According to DFT-r2SCAN, Mn2Zn5 [C2/c] has an average Bader charge of Mn of 0.38 e and an average Bader charge of Zn of -0.15 e. According to DFT-r2SCAN, Au4RuY5 [P4/mmm] has an average Bader charge of Y of 1.69 e, an average Bader charge of Ru of -1.75 e and an average Bader charge of Au of -1.67 e. According to DFT-r2SCAN, V2La2N5 [P1] has an average Bader charge of La of 1.95 e, an average Bader charge of V of 1.87 e and an average Bader charge of N of -1.53 e. At the DFT-r2SCAN level, Co2Ni5Pt2 [C2/m] shows an average Bader charge of Co of 0.42 e, an average Bader charge of Ni of 0.11 e and an average Bader charge of Pt of -0.70 e. At the r²SCAN+rVV10 level, Bi3La6SbSe2 [C2/m] shows an average Bader charge of La of 1.56 e, an average Bader charge of Bi of -1.59 e, an average Bader charge of Sb of -1.70 e and an average Bader charge of Se of -1.45 e. According to r²SCAN+rVV10, Sr2Pt2Bi [C2/c] has an average Bader charge of Sr of 1.36 e, an average Bader charge of Pt of -1.17 e and an average Bader charge of Bi of -0.38 e. At the DFT-r2SCAN level, AlAg [P4/nmm] shows an average Bader charge of Ag of -0.91 e and an average Bader charge of Al of 0.91 e. At the r²SCAN+U+rVV10 level, Pb2CuO4H4Cl2 [P4mm] shows an average Bader charge of Pb of 1.42 e, an average Bader charge of Cu of 1.22 e, an average Bader charge of O of -1.22 e, an average Bader charge of H of 0.58 e and an average Bader charge of Cl of -0.75 e. At the DFT-r2SCAN level, CuNb2As [P21/m] shows an average Bader charge of Nb of 0.97 e, an average Bader charge of Cu of -0.74 e and an average Bader charge of As of -1.20 e. According to DFT-r2SCAN, SnAgYCa [F-43m] has an average Bader charge of Ca of 1.33 e, an average Bader charge of Y of 1.56 e, an average Bader charge of Ag of -1.14 e and an average Bader charge of Sn of -1.76 e. At the DFT-r2SCAN level, Rb3Ag2PdF9 [P-3m1] shows an average Bader charge of Rb of 0.91 e, an average Bader charge of Ag of 1.06 e, an average Bader charge of Pd of 1.52 e and an average Bader charge of F of -0.71 e. At the r²SCAN+rVV10 level, Os2NBr8 [C2/m] shows an average Bader charge of Os of 1.37 e, an average Bader charge of N of -0.70 e and an average Bader charge of Br of -0.25 e.